Calculated properties

Crystal; Space group; System; Functional; Surface ionization energy [eV]
Sr2ZnF6; Cmce; (010) surface, ending in F over Sr, from the bulk band edges; r2SCAN; 6.97
Ru3Sb2Zr2; R3m, No. 160; (01-12) surface plane, terminated by half a plane of Ru, with 2 Zr beneath, from the bulk band edges; r2SCAN; 3.39
MoO6TeZn; P2_12_12, No. 18; isolated sheet, 2 layers thick; r²SCAN+D3(BJ); 8.14
dolerophanite (Cu2O5S); -; (10-1) surface plane, O-terminated, with O and Cu beneath, from the bulk band edges; r2SCAN; 7.17
PtSi3P2; P1; (20-3) surface, ending in PtSi2P over SiP, from the bulk band edges; r2SCAN; 5.18
OsSSb; P2_1/c, No. 14; (001) surface plane, Sb-terminated, with S beneath, from the bulk band edges; HSE06; 5.15
C8H12CoN2O4S; Pmc2_1, No. 26; (100) surface plane, H-terminated, with N beneath, from the bulk band edges; HSE06; 6.85
HfO4V; C2/m, No. 12; (001) surface plane, O-terminated, with O and HfV beneath, from the bulk band edges; r²SCAN+U; 5.90